First-principles data

At the DFT (PBEsol) level, β-Cl3CrRb (remark: not the ground state) shows a unit-cell volume of 515.0 Å³ and a number of formula units Z of 4.
According to Stillinger-Weber (force field), Cd2SeTe (#156) has a volume of the unit cell of 122.9 Å³ and a number of formula units Z of 1.
According to DFT (PBEsol), Hf2Sn3W (#166) has a cell volume V (hexagonal axes) of 371.2 Å³, a number of formula units Z of 3 and a volume per atom of 20.62 Å³.
At the r2SCAN+rVV10 level, TiAl3-type InPd3 shows a cell volume V (Z = 2) of 127.0 Å³.
At the DFT (PBEsol) level, Ta2NbWO8 (P-1) shows a cell volume (12 atoms) of 138.1 Å³.
According to DFT (PBEsol), MgPbS6Zr2 (#25) has a volume of the unit cell of 270.8 Å³ and a number of atoms in the cell of 10.
At the DFT (PBEsol) level, GeMgNa2O4 (#25) shows a cell volume V of 83.27 Å³ and a number of atoms in the cell of 8.
At the PET-OMAD-S (machine-learned potential) level, tetragonal OSZr (#129) shows a cell volume of 80.49 Å³, a number of formula units Z of 2 and a volume per atom of 13.41 Å³.
According to DFT (r2SCAN), Cu2GaPt8 (#12) has a cell volume (22 atoms) of 320.5 Å³ and a volume per atom of 14.57 Å³.
According to SevenNet-l3i5 (machine-learned potential), Sr2RuNbO6 (I4/m) has a volume of the unit cell (Z = 2) of 261.4 Å³.
At the rev-vdW-DF2 level, CoNi2PtSi2 (#99) shows a volume of the conventional unit cell (6 atoms) of 72.29 Å³.
At the DFT (r2SCAN) level, KO12Th2V3 (#15) shows a cell volume V (72 atoms) of 960.5 Å³ and a volume per atom of 13.34 Å³.